Calculated properties

crystal  symmetry  method  calculated density [g/cm^3]  atomisation energy per atom [eV atom⁻¹]
YIn$_{3}$N$_{4}$  P3m1  r2SCAN  6.54  4.30